crystal	space group	theory	result
Ni13Fe3	Amm2	r2SCAN	worst-axis resistivity scaling figure of merit ρ_0 × λ 10.9 ×10⁻¹⁶ Ω m²; transport spin polarization P_t 84 %
copper sesquioxide	Cmmm	r2SCAN	worst-axis resistivity scaling figure of merit ρ_0 × λ 111 ×10⁻¹⁶ Ω m²; transport spin polarization P_t 27 %
MgV2Ni9	P4/mmm	r2SCAN	worst-axis resistivity scaling figure of merit ρ_0 × λ 53.2 ×10⁻¹⁶ Ω m²
ZnMoNbTi	P4mm	r2SCAN	worst-axis resistivity scaling figure of merit ρ_0 × λ 12.5 ×10⁻¹⁶ Ω m²
Al4IrY	Pmma	r2SCAN	worst-axis resistivity scaling figure of merit ρ_0 × λ 38.7 ×10⁻¹⁶ Ω m²
Sc6Ag5Sn	Immm	r2SCAN	worst-axis resistivity scaling figure of merit ρ_0 × λ 22.0 ×10⁻¹⁶ Ω m²
Ga3Pt2Ca2Ge	Cm	r2SCAN	worst-axis resistivity scaling figure of merit ρ_0 × λ 23.7 ×10⁻¹⁶ Ω m²
ZrSc2Sr3As6	C2/m	r²SCAN+rVV10	worst-axis resistivity scaling figure of merit ρ_0 × λ 39.7 ×10⁻¹⁶ Ω m²
Pt6Rh5Fe	Immm	r2SCAN	worst-axis resistivity scaling figure of merit ρ_0 × λ 14.7 ×10⁻¹⁶ Ω m²
Ga2Cu2ScCa	P-3m1	r2SCAN	worst-axis resistivity scaling figure of merit ρ_0 × λ 20.7 ×10⁻¹⁶ Ω m²
Ni2PtSi	Fmmm	r2SCAN	worst-axis resistivity scaling figure of merit ρ_0 × λ 49.5 ×10⁻¹⁶ Ω m²
Bi2La4N	P2_1/m	r²SCAN+rVV10	worst-axis resistivity scaling figure of merit ρ_0 × λ 122 ×10⁻¹⁶ Ω m²; transport spin polarization P_t 54 %
CuAu4Al	Cmmm	r2SCAN	worst-axis resistivity scaling figure of merit ρ_0 × λ 11.8 ×10⁻¹⁶ Ω m²
Al3Zr5N	P6_3/mcm	r2SCAN	worst-axis resistivity scaling figure of merit ρ_0 × λ 42.4 ×10⁻¹⁶ Ω m²
SnRh2As	Pmn2_1	r2SCAN	worst-axis resistivity scaling figure of merit ρ_0 × λ 70.3 ×10⁻¹⁶ Ω m²
Hf2KS4	P2/m	r²SCAN+rVV10	worst-axis resistivity scaling figure of merit ρ_0 × λ 601 ×10⁻¹⁶ Ω m²
Co2MnY2	Immm	r2SCAN	worst-axis resistivity scaling figure of merit ρ_0 × λ 43.0 ×10⁻¹⁶ Ω m²
Au2Pd4La3	C2/m	r2SCAN	worst-axis resistivity scaling figure of merit ρ_0 × λ 32.2 ×10⁻¹⁶ Ω m²
AlPt3Rh	Cmcm	r2SCAN	worst-axis resistivity scaling figure of merit ρ_0 × λ 36.9 ×10⁻¹⁶ Ω m²
Rh3U2Si5	Ibam	r2SCAN	worst-axis resistivity scaling figure of merit ρ_0 × λ 47.2 ×10⁻¹⁶ Ω m²
CaCu2GeSi	I4mm	r2SCAN	worst-axis resistivity scaling figure of merit ρ_0 × λ 14.3 ×10⁻¹⁶ Ω m²
In5Y4Ca	P4/mmm	r2SCAN	worst-axis resistivity scaling figure of merit ρ_0 × λ 37.7 ×10⁻¹⁶ Ω m²
IrRhPuGe2	I-4m2	r2SCAN	worst-axis resistivity scaling figure of merit ρ_0 × λ 28.0 ×10⁻¹⁶ Ω m²; transport spin polarization P_t -65 %
HfCd2BiO6	R3	r2SCAN	worst-axis resistivity scaling figure of merit ρ_0 × λ 99.7 ×10⁻¹⁶ Ω m²; transport spin polarization P_t -31 %